Computed values

r2SCAN+rVV10 predicts that Nb$_{5}$Tl$_{2}$Te$_{2}$ in P4/mmm has a unit cell volume (18 atoms) of 410.9 Å³. PBEsol predicts that CrZr$_{7}$(P$_{2}$O$_{7}$)$_{8}$ in P$\bar{1}$ has a unit cell volume of 1161 Å³ and a number of atoms in the cell of 80.